Computed values

According to r2SCAN, RbCuAl(PO4)2 (P21/c) has a dNN(P–O) of 1.52 Å, a dNN(Al–O) of 1.79 Å, a dNN(Cu–O) of 1.91 Å and a dNN(Rb–O) of 2.97 Å.